First-principles data

According to PET-OMat-S+D3(BJ) (machine-learned potential), ordered Cs0.5Rb0.5Te [Pmc21] ((001) plane strained biaxially by -1%) (remark: without LO-TO splitting) has a highest zone-center phonon frequency of 162 cm⁻¹. At the r2SCAN+U level, Y2MnCrO6 [P21/c] (remark: without LO-TO splitting) shows a highest zone-center phonon frequency of 662 cm⁻¹. At the r2SCAN+D3(BJ) level, Ca2CdO3 [Immm] (remark: without LO-TO splitting) shows a highest zone-center phonon frequency of 427 cm⁻¹. At the r2SCAN+U level, ZnNiGaO4 [C2/c] (remark: without LO-TO splitting) shows a highest zone-center phonon frequency of 691 cm⁻¹. At the r2SCAN+rVV10 level, MgIn4S7 [P-3m1] (remark: has imaginary modes; without LO-TO splitting) shows a highest zone-center phonon frequency of 342 cm⁻¹. At the hybrid DFT (HSE06) level, NbMnRu2 [P4/mmm] (remark: without LO-TO splitting) shows a highest zone-center phonon frequency of 275 cm⁻¹. According to DFT (PBEsol), Cs2ZnSi [Cmcm] (remark: without LO-TO splitting) has a highest zone-center phonon frequency of 342 cm⁻¹. At the DFT (PBEsol) level, ScZrCu4Ga2 [P-6m2] (remark: without LO-TO splitting) shows a highest zone-center phonon frequency of 251 cm⁻¹. At the hybrid DFT (HSE06) level, CuAsS [P-3m1] (remark: without LO-TO splitting) shows a highest zone-center phonon frequency of 451 cm⁻¹. According to DFT (r2SCAN), PbSi7C2Ge6 [Imm2] (uniaxial [001] strain of -0.8%) (remark: without LO-TO splitting) has a highest zone-center phonon frequency of 635 cm⁻¹. According to DFT (PBEsol), CdPbSb2 [I-42d] (remark: without LO-TO splitting) has a highest zone-center phonon frequency of 161 cm⁻¹. At the DFT (r2SCAN) level, YAg2ScS4 [P2/m] (remark: has imaginary modes; without LO-TO splitting) shows a highest zone-center phonon frequency of 300 cm⁻¹. According to DFT (PBEsol), Ti5C4O [R-3m] (remark: without LO-TO splitting) has a highest zone-center phonon frequency of 709 cm⁻¹. At the DFT (PBEsol) level, BaSrS2O8 [R-3] (remark: without LO-TO splitting) shows a highest zone-center phonon frequency of 1145 cm⁻¹. According to hybrid DFT (HSE06), Hg3Ag [Cmmm] (remark: without LO-TO splitting) has a highest zone-center phonon frequency of 120 cm⁻¹. At the PET-OMat-S (machine-learned potential) level, Mg4Co [Ibam] (remark: without LO-TO splitting) shows a highest zone-center phonon frequency of 269 cm⁻¹. According to hybrid DFT (HSE06), BaSrGa4S4Se4 [C222] (at 4 GPa) (remark: without LO-TO splitting) has a highest zone-center phonon frequency of 398 cm⁻¹. At the hybrid DFT (HSE06) level, MgIrGa [I4mm] (remark: without LO-TO splitting) shows a highest zone-center phonon frequency of 329 cm⁻¹. At the DFT (PBEsol) level, ZrRuRhZn [Pmmm] (remark: without LO-TO splitting) shows a highest zone-center phonon frequency of 234 cm⁻¹. According to PET-MAD-S 1.6 (machine-learned potential), In4Ga2P3Bi3 [Pmm2] (remark: without LO-TO splitting) has a highest zone-center phonon frequency of 314 cm⁻¹. According to DFT (r2SCAN), Ru4PtNi [Cmmm] (remark: without LO-TO splitting) has a highest zone-center phonon frequency of 254 cm⁻¹. At the DFT (r2SCAN) level, BaSF6 [C2] (remark: without LO-TO splitting) shows a highest zone-center phonon frequency of 755 cm⁻¹. At the DFT (PBEsol) level, NaSnAs [R3m] (remark: without LO-TO splitting) shows a highest zone-center phonon frequency of 222 cm⁻¹. According to DFT (r2SCAN), BaPdPtO6 [P312] (remark: without LO-TO splitting) has a highest zone-center phonon frequency of 653 cm⁻¹.